Simulation summary

r²SCAN gives IrNiPd4 [Amm2] (+1.5% biaxial strain in the (001) plane, other dimensions held) a density of states within about 0.2 eV of the Fermi energy of 1.046 states/eV per atom, a DOS spin polarization near E$_{F}$ of -26.18 % and a largest atomic spin magnetic moment of 1.204 μB.
r²SCAN predicts that ZrTiPbO$_{2}$ [Cmcm] has a density of states within about 0.2 eV of the Fermi energy of 0.443 states/eV per atom, a DOS spin polarization near E$_{F}$ of 66.49 % and a largest atomic spin magnetic moment of 0.881 μB.
GGA-PBEsol gives A15 Ta$_{3}$Sn ((001) in-plane biaxial strain of -3.6%) a density of states within about 0.2 eV of the Fermi energy of 0.960 states/eV per atom, an energy relative to the unstrained structure of 54.44 meV/atom and an average in-plane stress (tensile positive) of -15.09 GPa.
WC predicts that V$_{6}$PtIn [Pm$\bar{3}$] has a density of states within about 0.2 eV of the Fermi energy of 1.449 states/eV per atom.